Simulation summary

Formula, Functional, Interfacial energy γ [J/m2]
Y3Si5 on Ge(111), r²SCAN, -0.38